Ni2GaSeS2 (P1)
functional: DFT-r2SCAN
volume: 18.7 Å^3/atom

stannite-type Cu2ZnGeTe4, Rh_Zn, substituted fraction x = 1/5
functional: WC
computed energy gap between occupied and unoccupied states: 0.000 eV

KTlGe (P-6m2)
functional: DFT-PBEsol
volume: 33.0 Å^3/atom

Sr2CdIn3 (Cm)
functional: TM
remark: doubtful: it includes the strain energy of another functional's geometry
ΔHf: -0.44 eV atom⁻¹

Co2Sb2O5 (C2/m)
functional: r2SCAN+U+rVV10
maximum local magnetic moment: 2.50 μB
saturation magnetization: 0.00 T
lowest energy among non-FM spin configurations, referenced to FM: -25 meV per magnetic atom

CaV2O6 (calcium metavanadate) (C2/m), vanadium-on-Ca antisite
functional: r2SCAN with HSE06 band edges
zero-phonon energy for electron capture at a centre of charge +2: 2.43 eV
Franck–Condon relaxation energy on electron trapping by the +2 charge state: 0.50 eV
mean phonon energy ħω for electron capture at q = +2: 78 meV
Huang–Rhys factor (lower bound) for electron capture in the +2 charge state: 6.4
configuration-coordinate crossing-point barrier for electron capture by the +2 charge state: 1.87 eV
photoluminescence peak energy for radiative recombination of a conduction-band electron with the defect in charge state +2: 1.93 eV

Cs2TlInCl6 (Fm-3m)
functional: r2SCAN+rVV10
energy above hull (E_hull): 18 meV atom⁻¹
cohesive energy of the solid: 3.27 eV atom⁻¹
mass per unit volume: 4.00 g/cm3
heat of formation with spin-orbit effects included: -1.805 eV atom⁻¹

HoAu2Si2 (I4/mmm)
functional: DFT-r2SCAN
asymmetry parameter η of the Si EFG tensor: 0.00

LaMg3Bi3 (R-3)
functional: r2SCAN+SOC
remark: The undoped crystal's own electrons and holes change the coefficient by 10 μV/K or more up to 10¹⁸ per cm³ at 600 K and up to 10¹⁹ at 900 K, and the second set's often at heavier doping and lower temperature too. Those values hang on the gap, and on giving electrons and holes the same relaxation time. r2SCAN usually makes a gap too narrow. HSE06 gives these bands a gap of 0.48 eV
undoped Seebeck coefficient at 300 K: 136 μV K⁻¹
undoped Seebeck coefficient at 600 K: 106 μV K⁻¹
undoped Seebeck coefficient at 900 K: 93 μV K⁻¹

Hf2VIn (P4/mmm)
functional: DFT-r2SCAN
volume: 20.0 Å^3/atom

C16H12BrClO2S (P-1)
functional: r2SCAN+rVV10
effective mass of electrons: 3.80 m₀

Sr2CuAtO6 (I4/m)
functional: r2SCAN+U
electron occupation of the 3d subshell per copper atom: 9.2
occupied Cu 3d band centre relative to EF: -3.96 eV
electron occupation of the 6p subshell per astatine atom: 1.8
occupied At 6p band centre relative to EF: -6.66 eV
electron occupation of the 2p subshell per oxygen atom: 5.1
occupied O 2p band centre relative to EF: -3.11 eV

Sc2Te3 (scandium(III) telluride) (Fddd)
functional: r2SCAN+SOC
remark: The undoped crystal's own electrons and holes change the coefficient by 10 μV/K or more up to 10¹⁹ per cm³ at 300 K, up to 10²⁰ at 600 K and up to 10²⁰ at 900 K, and the second set's often at heavier doping and lower temperature too. Those values, of which some even have their sign reversed, hang on the overlap, and on giving electrons and holes the same relaxation time. r2SCAN can close a real gap. HSE06 gives these bands a gap of 0.26 eV
thermopower S (undoped, c direction, 300 K): -13 μV K⁻¹
thermopower S (undoped, c direction, 600 K): -8 μV K⁻¹
thermopower S (undoped, c direction, 900 K): -5 μV K⁻¹

CdZnTeSe (P3m1)
functional: DFT-HSE06
computed band-gap energy: 0.78 eV

ordered Hg0.4Zn0.6S0.4Te0.6 (Imm2), +1% uniaxial strain parallel to [100]
functional: PET-MAD-S 1.6 (machine-learned potential)
lowest optical phonon frequency at Γ (imaginary shown as negative): 12.81 cm-1

AgCNSe (Pnnm)
functional: MACE-MPA-0 (machine-learned potential)
bulk elastic modulus: 23 GPa